θ-TaN in P-6m2
functional: PBE
unit cell volume (Z = 1): 21.83 Å³
volume per atom: 10.92 Å³

CsRbMn2Br6 in P-6m2
functional: SevenNet-l3i5 (machine-learned potential)
remark: not the ground state
unit cell volume: 341.5 Å³
number of atoms in the cell: 10
volume per atom: 34.15 Å³

InNb6Si in Pm-3
functional: r2SCAN
cell volume V (Z = 1): 141.1 Å³

W2NbTa in Pm
functional: PET-MAD-S 1.6 (machine-learned potential)
cell volume V: 67.65 Å³
number of formula units Z: 1
volume per atom: 16.91 Å³